With hybrid DFT (HSE06), we obtain for radium aluminum bromide (RaAl2Br8) in P2/c a theoretical monolayer band gap of 5.67 eV.
With r2SCAN+rVV10, we obtain for cesium indium sulfide (CsInS2) in C2/c a conduction-band density-of-states effective mass of 0.32 mₑ, an effective DOS Nc (T = 300 K) of 4.4e+18 per cm³, a gap to the next-higher conduction band of 0.45 eV, a mh* of 1.8 mₑ, a valence band DOS mass of 8.4 mₑ and an effective valence band density of states (300 K) of 6.1e+20 per cm³.
With an optimally tuned hybrid (PBE-based, with a spin-orbit correction), we obtain for barium zinc oxide (BaZn2O3) in Cmc21 a theoretical Eg^dir − Eg (optimally tuned hybrid) of 0.00 eV.
With DFT (r2SCAN), we obtain for the Rh-Pd-Be compound Rh4PdBe5 in P4/mmm a first-neighbor distance r(Rh–Be) of 2.34 angstrom and a first-neighbor distance r(Pd–Be) of 2.48 angstrom.
Calculations on the Mn-Co-Al compound MnCo3Al2 in P4/mmm with DFT (r2SCAN) yield a phonon free energy Fph(50 K) of 48 meV per atom, a phonon free energy Fph(100 K) of 47 meV per atom, a phonon free energy Fph(200 K) of 37 meV per atom, a phonon free energy Fph(298 K) of 19 meV per atom, a phonon free energy Fph(600 K) of -79 meV per atom and a phonon free energy Fph(1000 K) of -266 meV per atom.
Calculations on ZrP2S7 in Fddd with hybrid DFT (HSE06) yield a theoretical electronic band gap of 2.51 eV.
With GW (G₀W₀@r2SCAN), we obtain for wurtzite-derived Mg2SbN3 a theoretical electronic band gap of 3.08 eV.
With DFT (r2SCAN), we obtain for the La-Rh-Sn compound La5Rh2Sn in I4/mcm a density of states at the Fermi level with spin-orbit coupling of 0.83 per eV per atom.